First-principles data

Compound & Symmetry & Case & Theory & Remark & Formation energy with the Fermi level at midgap [eV] \\
\hline
N$_{2}$SiSr & P2$_{1}$/c, No. 14 & substitutional Fe on the Sr site, at the defect's most favorable μ limit & r²SCAN with HSE06 band edges & - & 2.77 \\
rutile GeO$_{2}$ & P4$_{2}$/mnm, No. 136 & substitutional Cl on the O site, at the defect's most favorable μ limit & r²SCAN with HSE06 band edges & further charges may be stable & 3.10 \\
Li$_{4}$O$_{5}$Se & C2/c, No. 15 & substitutional Cl on the O site, 8f site at (0.18, 0.33, 0.66), most favorable growth conditions for the defect & r²SCAN with HSE06 band edges & - & 2.65 \\
Sr3P4 & Fdd2 & Ge on P's site, site 16b at 0.08 0.5 1.0, in the growth that favours it most & r²SCAN+rVV10 with HSE06 band edges & - & 0.99 \\